Computed values

With DFT-r2SCAN, we obtain for RhTe2 (space group Pnma) a modulus of rigidity of 36 GPa and a Young's modulus of elasticity of 92 GPa.

With HSE06+SOC, we obtain for free holes in LaKGeS4 (space group P21) a thermopower at room temperature for a doping level of 1e+18 cm⁻³ of 567 μV K⁻¹, a thermopower at room temperature for a doping level of 1e+19 cm⁻³ of 369 μV K⁻¹, a thermopower at room temperature for a doping level of 1e+20 cm⁻³ of 179 μV K⁻¹ and a thermopower at room temperature for a doping level of 1e+21 cm⁻³ of 29 μV K⁻¹.

With DFT-r2SCAN, we obtain for ZnNaKH4 (space group P21/m) an E_hull of 1 meV per atom, a crystal binding energy relative to isolated atoms of 2.10 eV atom⁻¹ and a crystallographic density Dx of 2.18 g cm⁻³.

With DFT-r2SCAN, we obtain for Y3BO6 (space group Cmc21) a formation enthalpy of -3.5 eV atom⁻¹.

With DFT-r2SCAN, we obtain for K3SbO3 (space group P213) a rate of change of the band gap with pressure of 81.0 meV/GPa, a theoretical bandgap volume deformation potential αV of -1.88 eV, a theoretical V(∂Eg^dir/∂V) of -1.90 eV and an inverse volume compressibility of 23.2 GPa.

Calculations on ordered BeSe0.5S0.5 (space group P-4m2) (temperature: 300) with Boltzmann equation in PET-MAD, on a structure that the potential relaxed and DFT didn't yield a relative coherence contribution to the lattice thermal conductivity at room temperature (BTE, machine-learned potential) of 0.09 %, a fraction of the scattering of heat-carrying phonons arising from four-phonon (4ph) processes at room temperature in a Boltzmann transport calculation with a machine learning interatomic potential (MLIP) of 4.8 %, a phonon mean free path at 50% cumulative lattice thermal conductivity at room temperature (BTE, machine-learning potential) of 217.8 nm, an a-axis lattice thermal conductivity at room temperature (BTE, machine-learned potential) of 92.14 W/(m K), a MLIP-based phonon thermal conductivity in the b direction at room temperature from Boltzmann transport theory of 92.14 W/(m K) and a lattice thermal conductivity along [001] at room temperature obtained by solving the BTE with MLIP force constants of 70.26 W/(m K).

Calculations on CuNi2Ca2 (space group Immm) with r²SCAN+rVV10, from the optical spectrum yield an intraband plasma frequency of 3.89 eV.

Calculations on MoMn3Pt12 (space group P4/mmm) with DFT-r2SCAN yield a D(EF) with spin-orbit interaction of 0.74 per eV per atom.

With DFT-r2SCAN, we obtain for FeCdRbCsH6 (space group P3m1) a me* of 1.47 mₑ.

With DFT-HSE06, we obtain for a statistically disordered mixed crystal of V0.25Ti0.75O2 (space group Pmma) a theoretical bandgap energy of 2.2 eV.

Calculations on GaMnCrW (space group F-43m) with DFT-r2SCAN yield a W magnetic moment of -0.55 Bohr magnetons, a Cr magnetic moment of 1.50 Bohr magnetons, a Mn magnetic moment of 1.19 Bohr magnetons and a Ga magnetic moment of -0.03 Bohr magnetons.

Calculations on Cmcm ScSi(010) on P-4m2 InGaAs2(100) [zincblende (110)] with r²SCAN+rVV10 yield a shortest distance across the interface of 2.59 Å and an interface dipole of -1.66 eV.